Computed values

When F_i in delafossite YCuO2 [No. 166] is calculated with DFT (r2SCAN), the binding energy of one added F atom is 2.63 eV, the volume that one added F atom takes up is -2.4 Å³ and the change of the cell's net moment with one F atom added is 1 μB.